First-principles data

When rhombohedral MgPd4Ga3 intermetallic [#146] is calculated with r2SCAN, the stiffness matrix element C11 is 194 GPa, the stiffness matrix element C12 is 114 GPa, the stiffness matrix element C13 is 115 GPa, the stiffness matrix element C33 is 167 GPa, the stiffness matrix element C44 is 45.7 GPa and the stiffness matrix element C14 is -4.3 GPa.
When orthorhombic La2FeGe4 (lanthanum iron germanide) [#38] is calculated with r2SCAN, the stiffness matrix element C11 is 148 GPa, the stiffness matrix element C12 is 35.1 GPa, the stiffness matrix element C13 is 58.0 GPa, the stiffness matrix element C22 is 138 GPa, the stiffness matrix element C23 is 52.8 GPa and the stiffness matrix element C33 is 99.3 GPa.
When monoclinic Na2AgNiO4 (sodium silver nickel oxide) [#10] is calculated with r2SCAN+U, the per-atom electron population of the occupied Ag(4d) states is 9.1, the VBM-referenced center of mass of the occupied Ag 4d partial DOS is -4.93 eV, the per-atom electron population of the occupied Ni(3d) states is 8.1, the VBM-referenced center of mass of the occupied Ni 3d partial DOS is -3.47 eV, the per-atom electron population of the occupied O(2p) states is 5.1 and the VBM-referenced center of mass of the occupied O 2p partial DOS is -2.93 eV.
When orthorhombic BaPtAlSn2 intermetallic [#44] is calculated with PBEsol, the min. optical phonon freq. at Γ (imag. as negative) is 37.58 cm-1.
When monoclinic Ba2CeAg5S6 (barium cerium silver sulfide) [#12] is calculated with r2SCAN, the magnetic moment is 0.07 μB/atom.
We ran r2SCAN+rVV10 on monoclinic Sr3Sc2HfAs6 (strontium scandium hafnium arsenide) [#12] and found that its reflectance at 450 nm is 31 %, its reflectance at 550 nm is 34 %, its reflectance at 633 nm is 35 % and its reflectance at 650 nm is 35 %.
We ran r2SCAN+rVV10 on monoclinic Na2Cd3S6 (sodium cadmium sulfide) [#5] and found that its crystallographic density Dx is 3.74 g/cm^3, its ΔE vs. competing phases is 77 meV atom⁻¹ and its E_coh is 2.98 eV per atom.
We ran r2SCAN on tetragonal BaAuZn2Pb intermetallic [#107] and found that its calculated Eg is 0.00 eV.
When cubic DyCu4Ag intermetallic [#216] is calculated with r2SCAN, the Re(ε) at 633 nm is -2.4 and the imaginary part of the dielectric function at 633 nm is 23.
When monoclinic RbV5Se8 (rubidium vanadium selenide) [#12] is calculated with HSE06, the calculated band gap in one spin channel is 1.59 eV.
When orthorhombic Y2GaAl3 intermetallic [#25] is calculated with r2SCAN, the (ρλ)_max (worst transport axis) is 20.4 ×10⁻¹⁶ Ω m².
When trigonal Cu3Ir4Pb2 intermetallic [#164] is calculated with r2SCAN, the min. optical phonon freq. at Γ (imag. as negative) is 47.63 cm-1.
We ran r2SCAN+D3 on non-crystalline Ge21Sb15S64 (remark: a learned potential made the glass) and found that its calculated band gap Eg excluding band-tail states is 2.330 eV.
When the monoclinic Fe2Se3O12(10-1) surface [#14] (terminated by 3 O over O, Se and O, from the bulk band edges) is calculated with r2SCAN+U, the valence band maximum below the vacuum level is 10.09 eV.
When La3PbC [Pm-3m] is calculated with PBEsol + spin-orbit coupling, the ΔSC is 0.60 meV, the relative width of the superconducting gap distribution is 90 %, the superconducting London penetration depth is 93 nm, the superconducting coherence length is 81 nm, the γ (with electron-phonon mass enhancement) is 11 mJ/(K² mol of formula units) and the Fermi-level density of states g(EF) summed over spin is 0.51 per eV per atom.
We ran r2SCAN on LaY15O24 [C2] and found that its Kurtz–Perry effective second-harmonic generation coefficient dKP is 0.18 pm/V, its maximum second-order NLO coefficient d for co-polarized fundamental and SH waves is 0.31 pm/V and its Miller δ is 0.008 pm/V.
We ran SCAN on AlSH [P-6m2] and found that its density of electronic states g(E) within roughly 0.2 eV on either side of the Fermi level is 0.133 states/eV per atom.
We ran r2SCAN with HSE06 band edges on substitutional Li on the Mg site in olivine-type Mg2GeSe4 (Wyckoff position 4c at (0.23, 0.25, 0.5)) and found that its number of unpaired electrons in the +1 charge state is 0.00, its number of unpaired electrons in the 0 charge state is 1 and its number of unpaired electrons in the -1 charge state is 0.00.
When Pm-3m ScPt(110) on a Fd-3m LiZn(100) substrate is calculated with r2SCAN+rVV10, the W_sep is 1.83 J m-2, the shortest film–substrate distance is 2.45 angstrom and the contact potential difference Φ(ScPt) − Φ(LiZn) is 0.34 eV.
When monoclinic InSeO3F [#11] is calculated with HSE06, the high-frequency dielectric constant is 2.96, the refr. index is 1.72, the refractive index anisotropy (Δn) is 0.226, the reflectance in the transparent region below the gap is 0.070 and the clamped-ion polarisability is 8.50 Å³ per formula unit.
When Sr2(CN2)ICl [Cm] is calculated with r2SCAN, the Vzz(C) is -4.23 ×10²¹ V/m², the EFG asymmetry parameter η at the C site is 0.04, the Vzz(I) is -6.28 ×10²¹ V/m², the EFG asymmetry parameter η at the I site is 0.37, the magnitude of e²qQ/h at the I site is 104 MHz and the highest nuclear quadrupole resonance frequency of iodine is 30.5 MHz.
We ran r2SCAN on tetragonal LuCo4B4 (lutetium cobalt boride) [#137] and found that its average Bader volume per Lu atom is 12.0 Å³, its average Bader volume per Co atom is 10.1 Å³ and its average Bader volume per B atom is 8.0 Å³.
We ran r2SCAN+rVV10 on trigonal MgCdSe2 (magnesium cadmium selenide) [#156] and found that its distance to the convex hull is 13 meV atom⁻¹, its E_coh is 3.22 eV per atom and its crystallographic density Dx is 4.49 g/cm^3.
We ran r2SCAN on Pd on a Ge(110) substrate and found that its interfacial energy is -2.99 J m-2.